DFT results

- alpha-hafnium oxide phosphate: HSE06 theoretical smallest direct band-gap energy E_g,dir 6.98 eV
- boron triiodide (P63/m): HSE06 theoretical smallest direct band-gap energy E_g,dir 3.73 eV, theoretical energy gap including spin-orbit interaction 3.37 eV, theoretical direct gap E_g,dir with spin-orbit coupling included 3.44 eV